Calculated properties

compound; space group; functional; remark; θ_CW [K]
Cr3 O9 Sc1; Cc; r²SCAN+U; -; 140
Al1 Cs2 Mn1 Te4; Fddd; r²SCAN+rVV10; -; 7.9
β-MnB4O7; -; r²SCAN+U; -; -20
Ba1 Co1 Cr2 O8; C2/m; r²SCAN+U; -; 6.0
Cd2 Co1 F6; P42/mnm; r²SCAN+U; -; -1.3
Co1 Mg1 Zn2; I4/mmm; r²SCAN; -; 348
VMo2CoP4; P-3m1; r²SCAN; With all its spins parallel, the crystal lies 25 meV per spin above this order in r2SCAN, which is far less than in the model. So its spins don't follow the model, and none of these values can be relied on; -391
Ca1 F4 Mn1; P4/nbm; r²SCAN+U; -; -13